DFT results

| formula | space group | case | functional | result |
|---|---|---|---|---|
| LaFeCN | #129 | at p = 15 GPa | r²SCAN | cell length a 3.549 Å; c-axis length 7.236 Å; crystallographic density Dx 8.044 g cm⁻³; ⟨dNN⟩ 1.855 Å; d_min(Fe–first shell) 2.019 Å; longest Fe–neighbour distance in the first coordination sphere 2.019 Å |
| C6H18Cl4CoN2 | #2 | - | r2SCAN+rVV10 | N–H nearest-neighbor distance 1.03 Å; H–C nearest-neighbor distance 1.09 Å; H–Cl nearest-neighbor distance 2.16 Å; Co–Cl nearest-neighbor distance 2.25 Å |
| Ti3VC3(010) surface | #63 | top layer V, then Ti2C3 | r²SCAN | E_vac − EF 4.16 eV |
| Ca3Rh2As4 | #12 | - | r²SCAN | formation enthalpy -0.97 eV per atom |
| YAlO3 | Pnma | +3% biaxial strain in the (100) plane | GGA-PBEsol | directionally averaged hole effective mass (harmonic mean) 0.994 mₑ; ΔE vs. the undeformed cell 20.25 meV atom⁻¹; average in-plane normal stress (+ tensile, − compressive) 10.45 GPa |
| WPt4 | #87 | - | GGA-PBEsol | bulk modulus 308 GPa |
| denningite-type CuMnTe4O10 | - | temp. 300 K | r2SCAN+U | median free path of the heat carriers 24 nm; median group velocity vg of the heat carriers 2.1 km s⁻¹; τ_median of heat-conducting phonons 8.0 ps |
| TaNiRuZn | F-43m | - | r²SCAN | interband imaginary permittivity ε″ at 0.5 eV 53; interband imaginary permittivity ε″ at 0.75 eV 29; interband imaginary permittivity ε″ at 1 eV 9.1; interband imaginary permittivity ε″ at 1.25 eV 16; interband imaginary permittivity ε″ at 1.5 eV 26; interband imaginary permittivity ε″ at 2 eV 26 |
| La8As3TeSe4 | #166 | - | r2SCAN+rVV10 | electronic density of states N(EF) with SO coupling 0.37 per eV per atom |
| RbAgThSe3 | #63 | - | r2SCAN+rVV10 | electron DOS effective mass 1.2 mₑ; effective density of states at the conduction band edge at 300 K 3.4e+19 per cm³; CB1–CB2 separation 0.00 eV; hole effective mass 0.99 mₑ; mh* (DOS) 1.6 mₑ; effective density of states for holes at T = 300 K 5e+19 per cm³ |
| Ba4MgAg3 | #25 | - | r²SCAN | density of electronic states at εF 0.75 per eV per atom |
| V2MnGa2 | #12 | - | r²SCAN | nearest-neighbour spacing d(V–V) 2.56 Å; V–Mn nearest-neighbor distance 2.59 Å; Mn–Ga nearest-neighbor distance 2.60 Å |